Simulation summary

At the r2SCAN level, the (11-20) surface of HfTi2Nb6Mo in R-3m shows a work function of 4.47 eV.
At the HSE06 level, HgZn3S2Se2 in R3m (+2% biaxial strain in the (0001) plane, other dimensions held) shows a computed band gap of 1.12 eV.
According to r²SCAN+rVV10, Sr3Bi2O in Cmcm has an elongation of the equilibrium shape of 1.02, a flatness of the equilibrium shape of 1.185, a share of the equilibrium shape on its main form of face of 21 %, a mean surface energy of the equilibrium shape of 0.67 J/m², a formation energy of a 5 nm particle of -1.502 eV per atom and a sphericity of the equilibrium shape of 0.95.
According to r2SCAN, hexagonal AlGaLa in No. 187 has a reflectance (450 nm) of 48 %, a reflectance (550 nm) of 45 %, a reflectance (633 nm) of 45 % and a reflectance (650 nm) of 46 %.
At the r2SCAN level, tetragonal Rh6MnW in No. 123 shows an absorption of a small sphere in water (400 to 700 nm) of 6.8 μm²/μm³ and an absorption of a small sphere in water (700 to 1350 nm) of 2.8 μm²/μm³.
At the r2SCAN level, L11 PdPt shows a formation energy of -0.04 eV/atom.
According to HSE06, orthorhombic CrMnSb2O8 in No. 65 has an electronic permittivity of 4.42, a refractive index of 2.10, a birefringence of 0.257, a reflectance below the gap of 0.126 and an electronic polarisability of 16.8 Å³ per formula unit.
At the r²SCAN+rVV10 level, T2-Al2MgC2 shows a formation energy of -0.20 eV/atom.
According to r2SCAN, tetragonal Zn4RhTi5 in No. 123 has a bulk modulus of 133 GPa.
According to r²SCAN + spin-orbit coupling, holes in NaCu3Te2 in R-3m (remark: The undoped crystal's own electrons and holes change the coefficient by 10 μV/K or more up to 10¹⁸ per cm³ at 600 K and up to 10¹⁹ at 900 K, and the second set's often at heavier doping and lower temperature too. Those values, of which some even have their sign reversed, hang on the gap, and on giving electrons and holes the same relaxation time. r2SCAN usually makes a gap too narrow. HSE06 gives these bands a gap of 0.79 eV) has a highest power factor over relaxation time (300 K) of 6.2 ×10¹⁰ W/(m K² s), a highest power factor over relaxation time (600 K) of 25 ×10¹⁰ W/(m K² s) and a highest power factor over relaxation time (900 K) of 52 ×10¹⁰ W/(m K² s).
According to r2SCAN, zinc-blende AlAs in F-43m (remark: signs depend on the cell's orientation) has an ions' part of the Pockels coefficient (r41) of 0.60 pm/V.
According to r²SCAN+rVV10, the (310) face of orthorhombic Zn3AsTe2 in No. 36 has a surface energy of 0.43 J/m2.
At the r2SCAN level, tetragonal CaCs2P4O12 in No. 82 shows a computed band gap of 6.44 eV.
According to r2SCAN, tetragonal CuPdSrSb2 in No. 129 has a volume of 22.9 Å³/atom.
At the r2SCAN level, cubic Al3InP4 in No. 215 shows a highest phonon frequency of 474 cm-1, a highest longitudinal phonon frequency at gamma of 474 cm-1, a mean phonon frequency of 281 cm-1, a Debye temperature of the mean phonon frequency of 539 K, a widest phonon gap of 11 cm-1 and a zero point energy of 52.3 meV/atom.
At the r2SCAN level, W2Mo2CrN5 in P3m1 (+1.5% uniaxial strain along [0001]) shows a lattice constant a of 2.832 Å, a lattice constant c of 14.24 Å, a density of 11.45 g/cm³, a mean distance to the nearest neighbour of 2.144 Å, a shortest distance from N to its first shell of neighbours of 2.070 Å and a longest distance from N to its first shell of neighbours of 2.250 Å.